First-principles data

| crystal | space group | system | functional | result |
|---|---|---|---|---|
| calcium titanium nitride CaTi4N5 | R-3m | - | DFT-PBEsol | logarithmically averaged phonon energy ħω_log 34.1 meV; London magnetic penetration depth of the defect-free crystal 57 nm; clean-limit coherence length 52 nm; superconducting gap variation over the Fermi surface 41 %; λ_ep⟨(ħω)²⟩ 1124 meV² |
| cobalt selenide Co3Se4 | - | (001)-oriented film, about 11 Å thick, with tellurium in place of the outermost selenium | HSEsol | calculated band gap 0.0 eV |
| potassium copper telluride KCuTe | P4/nmm | - | r²SCAN+D3(BJ) | lowest ω_opt(Γ) (< 0 if imaginary) -30.29 cm⁻¹ |
| calcium bismuth iodide CaBiI | P4/nmm | - | DFT-r2SCAN | transparency bandwidth above the lowest plasmon energy 0.00 eV; bandwidth of hyperbolic dispersion 2.03 eV; CIELAB chroma 32; lightness index L* 74; a* value 13; color coordinate b* 29 |
| Th2Te4O11Cl2 | P-1 | - | r²SCAN, of the electrons alone, at long wavelengths | optical anisotropy Δn 0.201; optical refractive index 2.019 |
| TmIrSn | P-62m | - | DFT-r2SCAN | calculated density 13.00 g/cc; ΔE vs. competing phases -127 meV/atom; total DOS at the Fermi energy 0.59 per eV per atom |
| cesium calcium silicide Cs2CaSi4 | P21/m | - | DFT-r2SCAN | enthalpy of formation -0.2 eV per atom |
| TiTaCAs | P-3m1 | - | DFT-r2SCAN | enthalpy of formation -0.9 eV per atom |